First-principles data

1. monoclinic Zr$_{2}$AlSn (space group P2$_{1}$/m): DFT (r2SCAN) shear modulus 55.1 GPa, elastic modulus 142 GPa, Poisson's ratio σ 0.28, ρ 6.36 g cm⁻³, hydrostatic bulk modulus 108 GPa, universal anisotropic index 1.6